- SnCl4 (P2/c): vdW-DF-cx unit cell volume 269.1 Å³, number of formula units Z 2
- WRh6Pt (C2/m): r2SCAN unit cell volume 226.1 Å³, number of formula units Z 2
- HfGe2 (Fddd): r2SCAN volume of the unit cell 421.9 Å³, number of formula units Z 8, volume per atom 17.58 Å³
- BiRuO5 (P21): r²SCAN+rVV10 cell volume V (14 atoms) 180.0 Å³, volume per atom 12.86 Å³
- C10H6N2Se2 (P-1): r²SCAN+D3(BJ) volume of the conventional unit cell 505.6 Å³, number of formula units Z 2
- ZrScInAl (I4/mmm): PBEsol cell volume 320.5 Å³, number of formula units Z 4
- Sr2SeS (P4/mmm): PET-OMat-S (machine-learned potential) unit-cell volume 118.5 Å³, number of atoms in the cell 4, volume per atom 29.63 Å³
- Fe7C3 (Pnma): r²SCAN0 (remark: it relaxed far from the starting structure) unit cell volume 414.8 Å³, number of formula units Z 4
- W3MoGeSi7 (I4mm): PBE volume of the conventional unit cell 333.6 Å³, number of formula units Z 2
- Ta2TiNb3Mo10 (Amm2): PBEsol conventional cell volume (32 atoms) 509.8 Å³
- GaAl5N6 (P3m1): MACE-MPA-0 (machine-learned potential) volume of the conventional unit cell (12 atoms) 130.2 Å³
- Ti3Co2Cu (P-3m1): EAM (force field) unit-cell volume 86.07 Å³, number of atoms in the cell 6
- TaNiAu2 (P4mm): r2SCAN unit cell volume 62.92 Å³, number of atoms in the cell 4
- DyNiAl (P-62m): r2SCAN unit cell volume 160.5 Å³, number of formula units Z 3, volume per atom 17.83 Å³
- Na2MoOBr5 (I4mm): mBEEF (remark: not the ground state; doubtful: it relaxed to a cell whose proportions differ from the given one's by over 8%) cell volume V (Z = 2) 599.6 Å³
- ZrRu2 (P63/mmc): AM05 volume of the unit cell 192.5 Å³, number of formula units Z 4
- Y6NiPt3Ag6 (P-6): r2SCAN cell volume V (Z = 1) 343.7 Å³
- MoReS4 (Cm): PBE+D3(BJ) unit cell volume 204.0 Å³, number of atoms in the cell 12
- Nb3Ag (P2/m): PET-OMAD-S (machine-learned potential) volume of the conventional unit cell (4 atoms) 69.19 Å³
- RhCu (R-3m): MACE-MPA-0 (machine-learned potential) volume of the conventional unit cell (hexagonal axes) 80.00 Å³, number of atoms in the cell 6, volume per atom 13.33 Å³
- ordered Mg0.75Cd1.25B (P-6m2): r2SCAN volume of the conventional unit cell 182.8 Å³, number of atoms in the cell 12
- Li3CdSi (Cmcm): r2SCAN unit cell volume 316.0 Å³, number of atoms in the cell 20, volume per atom 15.80 Å³
- NbNF (P4/mmm): r2SCAN conventional cell volume 36.36 Å³, number of formula units Z 1, volume per atom 12.12 Å³
- SnSiO3 (P2/c): r2SCAN cell volume (60 atoms) 892.2 Å³